First-principles data

Compound, Space group, Functional, Remark, Magnetic moment [μB per formula unit]
CrRu₂, Cm, r2SCAN meta-GGA, -, 0.00
BiTa₃O₉, P2₁/m, r²SCANh, -, 0.00
C38-type manganese aluminum germanide, -, DFT (PBEsol), -, 1.76
VMoN2, P4/mmm, RPBE, another spin order may be lower, 0.69
KRhP, P4/nmm, vdW-DF3-opt2, -, 0.00
anhydrous magnesium perchlorate, R3̄, r2SCAN meta-GGA, -, 0.00
LiFeC₂O₆, R32, SCAN, another spin order may be lower, 5.00
Rb₂GeTe₃O₁₂, R3̄m, r2SCAN meta-GGA, -, 0.00